Computed values

- C20H28Ag2N4O10S2 [P-1]: HSE06 hybrid DFT computed least direct gap 3.89 eV, computed band gap with spin-orbit coupling 3.64 eV
- ordered Cs0.5K0.5BeBr3 [Cm], under biaxial strain of -1.5% in the (100) plane: HSE06+BSE binding energy of the lowest direct exciton 0.688 eV, energy of the lowest bright exciton 5.077 eV, refractive index at 589 nm with excitons 1.871